| crystal | symmetry | system | method | minimum of the magnetic-ion character at the VBM and at the CBM (DMFT, 0 if gapless or if the gap is set by a wide band) [%] | electronic heat capacity coefficient by DMFT [mJ/(mol K²)] |
|---|---|---|---|---|---|
| Ti2VIn | Fm-3m | double counting: fixed, bands: pbesol, kelvin: 600 | PBEsol+DMFT at 600 K with a fixed double counting | 0.00 | 33.68 |
| Ti6Mn9Ga2Si | P6322 | double counting: fixed, bands: pbesol, kelvin: 600 | PBEsol+DMFT at 600 K with a fixed double counting | 0.00 | 52 |
| Hf6NiBi2 | P-62m | - | r²SCAN+DMFT at 600 K with a fixed double counting | 0.00 | 12.06 |
| Ti3Zn2N | #213 | double counting: fixed, bands: pbesol, kelvin: 600 | PBEsol+DMFT at 600 K with a fixed double counting | 0.00 | 19.8 |
| Ti7Mn8Ga | Pm-3m | double counting: fixed, bands: r2scan, kelvin: 600 | r²SCAN+DMFT at 600 K with a fixed double counting | 0.00 | 86 |
| ScFe4Si2 | #58 | - | PBEsol+DMFT at 600 K with a fixed double counting | 0.00 | 90.3 |
| NiZn3 | #221 | - | PBEsol+DMFT at 600 K with a fixed double counting | 0.00 | 3.6 |
| CoPt2 | #71 | double counting: fixed, bands: pbesol, kelvin: 600 | PBEsol+DMFT at 600 K with a fixed double counting | 0.00 | 44.4 |